Computed values

α-quartz SiO2 [P3221], P on Si's site by r²SCAN → ε(+1/−1) − Ev 5.12 eV
Fe3Zr [R-3m] by r²SCAN → bulk elastic modulus 152 GPa